Simulation summary

| Compound | Symmetry | Theory | Remark | Result |
|---|---|---|---|---|
| Sr$_{2}$ZnO$_{2}$Cl$_{2}$ | #12 | r2SCAN meta-GGA | - | conventional cell volume (Z = 2) 284.8 Å³ |
| MoPt$_{7}$ | #187 | HSE06 hybrid DFT | - | volume of the unit cell 121.1 Å³; number of atoms in the cell 8 |
| Zr$_{2}$TaTiO$_{8}$ | #21 | DFT (PBEsol) | - | volume of the conventional unit cell 318.4 Å³; number of atoms in the cell 24 |
| NiSi2 | Fm-3m | optPBE-vdW | - | unit cell volume (12 atoms) 164.3 Å³ |
| CuGaSe$_{2}$ (CGSe) | #156 | DFT (PBEsol) | - | unit cell volume (4 atoms) 87.17 Å³ |
| RhNi$_{3}$ | #139 | HSE06 hybrid DFT | doubtful: the cell isn't fully relaxed | conventional cell volume (8 atoms) 97.62 Å³ |
| Si2ON2 | R3 | r2SCAN meta-GGA | - | unit-cell volume (hexagonal axes) 741.6 Å³; number of atoms in the cell 45 |
| LaAlTe$_{3}$ | #62 | r2SCAN+rVV10 | - | volume of the unit cell (Z = 4) 599.4 Å³; volume per atom 29.97 Å³ |